First-principles data

MgMnInTe3 (P3m1)
functional: r2SCAN+rVV10
maximum atomic magnetic moment μ_max: 4.29 μB
magnetization: 0.00 T
energy of the lowest non-ferromagnetic order relative to the ferromagnetic state: -224 meV per magnetic atom

Mn2CoSnN (P4/mmm)
functional: r2SCAN meta-GGA
maximum atomic magnetic moment μ_max: 3.13 μB
magnetization: 0.25 T
Fermi-level spin polarization magnitude: 28 %
energy of the lowest non-ferromagnetic order relative to the ferromagnetic state: -76.5 meV per magnetic atom